r2SCAN+rVV10 predicts that Tl3AcSc2Te6 (#12) has a V/N of 34 Å³/atom.
r2SCAN with spin–orbit coupling gives free holes in HgZnTe2 (#122) (remark: The undoped crystal's own electrons and holes change the coefficient by 10 μV/K or more up to 10¹⁸ per cm³ at 600 K and up to 10¹⁹ at 900 K, and the second set's often at heavier doping and lower temperature too. Those values, of which some even have their sign reversed, hang on the gap, and on giving electrons and holes the same relaxation time. r2SCAN usually makes a gap too narrow. HSE06 gives these bands a gap of 0.79 eV) a peak thermoelectric power factor per relaxation time at 300 K of 5.0 ×10¹⁰ W/(m K² s), a peak thermoelectric power factor per relaxation time at 600 K of 14 ×10¹⁰ W/(m K² s) and a peak thermoelectric power factor per relaxation time at 900 K of 27 ×10¹⁰ W/(m K² s).
r²SCAN predicts that AgScTe2O8 (#65) (remark: may be too low, without LO-TO splitting) has an ω_max of 780 cm⁻¹.
r²SCAN predicts that Cr2Mo3N6 (#8) has a G of 197 GPa and a Young modulus of 478 GPa.
r2SCAN+rVV10 predicts that C12H12BrP (#12) has a ΔHf of 0.0 eV/atom.
r2SCAN with HSE06 band edges gives interstitial Li in PdF4 (Fdd2) (in equilibrium with the phases into which the crystal would decompose) (remark: further charges may be stable) a defect formation energy at mid-gap of 0.36 eV.
r2SCAN+rVV10 predicts that C12H14N8S2 (#15) has a ΔHf of 0.1 eV/atom.
r²SCAN predicts that Li3AmP2 (P-3m1) has a net magnetic moment μ of 0.0 Bohr magnetons per atom.
TM gives BiGaTeO6 (#149) an electron band mass of 0.47 m_0.
r2SCAN+rVV10 gives C22H28N2O6 (P-1) an electron band mass of 23.00 m_0.
HSE06 predicts that conduction electrons in Cs2NaSmCl6 (#225) has a thermoelectric power at 600 K and a carrier density of 1e+18 cm⁻³ of -746 μV/K, a thermoelectric power at 600 K and a carrier density of 1e+19 cm⁻³ of -548 μV/K, a thermoelectric power at 600 K and a carrier density of 1e+20 cm⁻³ of -350 μV/K and a thermoelectric power at 600 K and a carrier density of 1e+21 cm⁻³ of -164 μV/K.
HSE06 gives Ca2AsP (#187) a calculated electronic band gap of 0.6 eV.
r2SCAN with HSE06 band edges gives a Ga-on-Nb antisite defect in GaNbO4 (gallium niobate) (#12) an emission FWHM at 300 K for electron capture in charge state -1 of 0.69 eV.
MACE-MPA-0+D3(BJ) (machine-learned potential) predicts that BaPbTi2O6 (Pmm2) has a lowest optical phonon frequency at Γ (imaginary shown as negative) of -54.47 cm⁻¹.
r²SCAN gives Sr2Pd4Ga3 (#64) a V/N of 19 Å³/atom.
r²SCAN gives LaTi2InC (#123) a spin polarisation in the vicinity of the Fermi level of 40.98 % and a maximum local spin moment of 0.678 μ_B.
r²SCAN predicts that CaZn2Ge2 (#139) has a mean atoms-in-molecules (AIM) charge on Ca of 1.42 e, a mean atoms-in-molecules (AIM) charge on Zn of 0.14 e and a mean atoms-in-molecules (AIM) charge on Ge of -0.85 e.
r2SCAN+D3(BJ) gives C2I4O2Pt2 (#15) (+0.8% biaxial strain in the (010) plane) an a-axis lattice constant of 10.75 angstrom, a unit-cell edge length b of 8.885 angstrom, a c of 13.13 angstrom, a theoretical density of 5.444 g cm⁻³, an avg. NN distance rNN of 1.879 angstrom and a smallest first-neighbour distance of oxygen of 1.137 angstrom.
diffusion Monte Carlo on cohesion (with LDA's fixed nodes) gives RbOH (rubidium hydroxide) (#11) a diffusion Monte Carlo cohesive energy of 3.39 eV/atom.
r²SCAN predicts that Hf2CuZn (#225) has a real permittivity ε′ at 633 nm of 3.2 and an imaginary part of the dielectric function at 633 nm of 19.
r2SCAN shifted to the HSE06 gap predicts that CsRu(SO4)2 (#12) has a calculated energy difference ΔE (absorption onset minus band gap) of 0.41 eV, a lowest photon energy with direct absorption coefficient α_dir ≥ 10 μm⁻¹ of 3.48 eV, a direct contribution to the absorption coefficient at 589 nm of 0.00 per μm and an ideal solar cell efficiency η (thickness L = 0.5 μm, direct absorption) of 3.2 %.
r2SCAN with HSE06 band edges gives a Si-on-Al substitution in CuZn2AlSe4 (#121) (remark: further charges may be stable) a (-/+) transition level above the valence band of 2.04 eV and a (-/+) transition level below the conduction band of 0.20 eV.
r²SCAN predicts that ZrTiCo2 (#123) has a bare plasma frequency ωpl of 4.47 eV, a square root of the mean-square Fermi velocity of 4.53 ×10⁵ m/s, a resistivity–mean free path product (ρλ) of 11.8 ×10⁻¹⁶ Ω m², a min. plasma freq. of 4.07 eV, a largest intraband plasma frequency of 4.65 eV and an electrical resistivity times electron mean free path (ρ·λ) for transport along the best axis of 10.8 ×10⁻¹⁶ Ω m².
TPSS gives TiWGe2Si2 (#22) a calculated electronic band gap of 0.0 eV.
r2SCAN+rVV10 gives amorphous Sn72Ge28 oxide (remark: a learned potential made the glass) a density (d) of 5.843 g cm⁻³, a Young modulus of 111.482 GPa, a mean cation coordination number of 5.430, a mean bond length of 2.001 angstrom and a formation energy per atom (E_form) of -1.701 eV/atom.
HSE06 gives tetragonal BiOCl (P4/nmm) a calculated electronic band gap of 3.6 eV. Measurements on it find a band gap of 3.2 eV (approximate value).
r²SCAN predicts that SrRh4As12 (#204) has a bare plasma frequency ωpl of 2.12 eV, a square root of the mean-square Fermi velocity of 2.48 ×10⁵ m/s and a resistivity–mean free path product (ρλ) of 29.0 ×10⁻¹⁶ Ω m².
HSE06 gives a Se monovacancy in Bi3SbSe6 (#11) (site 2e at 0.03 0.25 0.89) (remark: further charges may be stable) a (0/2+) transition level above the valence band of 0.92 eV and a (0/2+) transition level below the conduction band of 0.23 eV.
r2SCAN+U predicts that CsNiO2 (#227) has a G of 25 GPa and a Young modulus of 68 GPa.
PBEsol+DMFT at 600 K with a fixed double counting predicts that VMn5C3 (#10) (double counting: fixed, bands: pbesol, kelvin: 600) has a spectral weight on magnetic ions normalised to the total at the poorer edge of the DMFT energy gap, assigned 0 if there is no gap or a broad band sets it of 0.00 %.
r²SCAN gives the (112) surface of CaCo4 (I4/mmm) an electron work function of 3.8 eV.
r²SCAN predicts that Chevrel-phase SmMo6Se8 has a dNN(Mo–Se) of 2.52 angstrom and a dNN(Sm–Se) of 2.86 angstrom.